DFT results

CoPtPdCu in P4mm, up-up-down spin configuration | OFR2 | calculated band gap: 0.00 eV
ordered BiIn₀.₅Ga₀.₅O₃ in P2₁/c | DFT-HSE06 | calculated band gap: 3.98 eV